First-principles data

| Crystal | Space group | Functional | Unit-cell volume [Å³] | Number of formula units Z | Volume per atom [Å³] |
|---|---|---|---|---|---|
| BiICl4 | C2/c | r²SCAN+D4 | 813.4 | 4 | 33.89 |